Computed values

At the DFT (r2SCAN) level, LiNaO₂Zn (C2/m) shows a volume of the unit cell of 229.5 Å³, a number of formula units Z of 4 and a volume per atom of 11.47 Å³.
At the DFT (LDA) level, cuprite-type Ag2O (Pn-3m) shows a volume of the unit cell (6 atoms) of 99.85 Å³ and a volume per atom of 16.64 Å³.
According to MACE-MPA-0 (machine-learned potential), C₂CrN₂W₃ (P6̄m2) has a volume of the unit cell of 78.88 Å³ and a number of formula units Z of 1.
According to DFT (r2SCAN), HfNi₃ (R3̄m) has a volume of the unit cell (hexagonal axes, Z = 9) of 452.8 Å³ and a volume per atom of 12.58 Å³.
At the DFT (r2SCAN) level, CFO₃Tl₃ (P6₃/m) shows a volume of the unit cell of 294.1 Å³, a number of atoms in the cell of 16 and a volume per atom of 18.38 Å³.
At the DFT (PBEsol) level, Sc2CuSe (Cmcm) shows a volume of the unit cell of 296.1 Å³, a number of atoms in the cell of 16 and a volume per atom of 18.51 Å³.
At the MACE-MPA-0 (machine-learned potential) level, CrB-type niobium monoboride (Cmcm) shows a volume of the unit cell (Z = 4) of 92.38 Å³ and a volume per atom of 11.55 Å³.
At the DFT (r2SCAN) level, B2 AlRu (Pm-3m) shows a volume of the unit cell (2 atoms) of 26.53 Å³.
At the r²SCAN+rVV10 level, Ag₂BaSeSiTe₃ (P1) shows a volume of the unit cell (Z = 1) of 240.2 Å³.
At the DFT (r2SCAN) level, SrZn2N2 (P-3m1) shows a volume of the unit cell (5 atoms) of 67.47 Å³ and a volume per atom of 13.49 Å³.
According to SCAN, face-centered cubic gold has a volume of the unit cell (4 atoms) of 68.27 Å³.
According to PET-MAD-S 1.6+D3(BJ) (machine-learned potential), AgCuGa₂Se₄ (I4̄) has a volume of the unit cell (16 atoms) of 366.9 Å³.
According to DFT (r2SCAN), In₂La (P6/mmm) has a volume of the unit cell (3 atoms) of 84.90 Å³.
According to DFT (r2SCAN), HfSi2 (P6222) has a volume of the unit cell of 144.1 Å³, a number of atoms in the cell of 9 and a volume per atom of 16.01 Å³.
At the DFT (PBEsol) level, L12 Ir₃Sc (Pm3̄m) shows a volume of the unit cell of 59.14 Å³ and a number of atoms in the cell of 4.
According to DFT (r2SCAN), wurtzite indium antimonide has a volume of the unit cell (Z = 2) of 140.9 Å³.
At the DFT (PBE) level, MoCoNiSi6 (Imm2) shows a volume of the unit cell of 252.2 Å³, a number of formula units Z of 2 and a volume per atom of 14.01 Å³.
At the DFT (r2SCAN) level, Cd₃Se₂Te (Cmc2₁) shows a volume of the unit cell (24 atoms) of 740.8 Å³.
At the DFT (PBEsol) level, BaBr₂O₆ (C2/c) shows a volume of the unit cell of 642.1 Å³ and a number of atoms in the cell of 36.
At the DFT (PBEsol) level, calcium iodide (CaI₂) (Pnnm) shows a volume of the unit cell (Z = 2) of 239.3 Å³.
According to DFT (r2SCAN), Be₂GaGeN₅Si (Cmc2₁) has a volume of the unit cell of 371.2 Å³ and a number of atoms in the cell of 40.
According to PET-OMat-S (machine-learned potential), Al₆MoTi (C2/m) has a volume of the unit cell of 246.6 Å³, a number of atoms in the cell of 16 and a volume per atom of 15.42 Å³.
At the r²SCAN+rVV10 level, MoTaTe₈W₂ (Pmm2) shows a volume of the unit cell (Z = 1) of 313.7 Å³.
According to DFT (r2SCAN), Li3Mn2CAs2 (C2/m) has a volume of the unit cell (Z = 4) of 529.9 Å³.
At the OFR2 level, Ti₂V (Cmcm) shows a volume of the unit cell of 187.5 Å³ and a number of atoms in the cell of 12.
At the DFT (r2SCAN) level, Ag2InBTe4 (I-4) shows a volume of the unit cell (16 atoms) of 465.0 Å³.
According to revPBE, IrSn₂ (Fm3̄m) has a volume of the unit cell of 270.3 Å³ and a number of formula units Z of 4.
According to r²SCAN+D3(BJ), Mo₂Se₃Te (P2/m) has a volume of the unit cell of 260.5 Å³, a number of formula units Z of 2 and a volume per atom of 21.71 Å³.
At the rev-vdW-DF2 level, GaIn₃S₂Te₂ (Pm) shows a volume of the unit cell of 240.5 Å³, a number of atoms in the cell of 8 and a volume per atom of 30.06 Å³.
According to r²SCAN+U, double perovskite FeO₆SbSr₂ (P2₁/c) has a volume of the unit cell (Z = 2) of 249.8 Å³ and a volume per atom of 12.49 Å³.
According to PW91, Cd₃STe₂ (I4̄m2) has a volume of the unit cell (Z = 2) of 389.6 Å³ and a volume per atom of 32.47 Å³.
At the DFT (r2SCAN) level, NS₃Sc₄ (Cmmm) shows a volume of the unit cell (Z = 2) of 257.9 Å³ and a volume per atom of 16.12 Å³.